First-principles data

Ba3Fe2TiO9 in P63mc, at 300 K by r2SCAN+U => phononic part of the thermal conductivity 3.3 W m-1 K-1, lattice contribution to thermal conductivity in the isotopically pure limit 3.3 W m-1 K-1, polycrystalline lattice thermal conductivity (100 nm grain size) 2.5 W m-1 K-1, thermal diffusivity α (lattice only) 1.3 mm²/s, constant-volume heat capacity 2.60 MJ/(m³ K), mode-heat-capacity-weighted average anharmonic linewidth as a percentage of frequency 2.8
ScAgZnSn in Pmmm by r²SCAN => Im ε_inter at ħω = 0.5 eV 34, Im ε_inter at ħω = 0.75 eV 30, Im ε_inter at ħω = 1 eV 25, Im ε_inter at ħω = 1.25 eV 19, Im ε_inter at ħω = 1.5 eV 17, Im ε_inter at ħω = 2 eV 19
half-Heusler ScNiSb in F-43m, (110) surface, 8.5 Å film by GGA-PBEsol => VBM depth below vacuum 3.90 eV
InAl3PAs3 in Pmm2, No. 25, uniaxial strain ε = -1.6% along [001] by GFN1-xTB (tight binding) => energy relative to the unstrained structure 0.632 meV atom⁻¹, uniaxial stress (tension positive) -0.525 GPa
MgTeO4 in P2/c, No. 13 by r2SCAN+rVV10 => average volume per atom 10.9 Å3/atom
Na5B2P3O13 in P21, No. 4 by r²SCAN => energy above the ground-state hull 0.0 meV atom⁻¹, E_coh per atom 5.30 eV/atom, density 2.71 g cm⁻³; vs experiment: density 2.68 g/cm³
VFe2Ir in P4/mmm by r²SCAN => DOS at the Fermi level 0.67 per eV per atom
BaAg2P2 in I4/mmm, No. 139, with the lattice vectors of BaCu2P2 by GGA-PBEsol => minimum optical phonon frequency ω_min at the Γ point (imaginary modes negative) 100.6 cm^-1